{"formula": "delta2-MoN", "xc": "PW91", "unit-cell volume [Å³]": 40.47, "number of atoms in the cell": 4}
{"formula": "BiTh2O5I", "sg": "P4/nmm", "xc": "r2SCAN+rVV10", "volume of the unit cell [Å³]": 321.5, "number of atoms in the cell": 18}